First-principles data

## Li2BaSnS4 [I-42m, No. 121]
r2SCAN meta-GGA results
formation energy: -1.46 eV/atom

## Sc2Re [Pm]
r2SCAN meta-GGA results
formation energy: -0.15 eV/atom

## Rb2AuBi [Cmcm, No. 63]
r2SCAN+rVV10 results
formation energy: -0.48 eV/atom

## PuCuIn5 [P4/mmm]
r2SCAN meta-GGA results
formation energy: -0.27 eV/atom

## CoRhIrPt [P4mm]
r2SCAN meta-GGA results
formation energy: -0.03 eV/atom

## Rb2Cu2NiCl6 [P-1, No. 2]
r2SCAN+U+rVV10 results
formation energy: -1.30 eV/atom

## Ru2BiO6 [P-31m, No. 162]
OFR2 results
formation energy: -1.11 eV/atom

## Sc2TaB6 [P6/mmm, No. 191]
r2SCAN meta-GGA results
formation energy: -0.93 eV/atom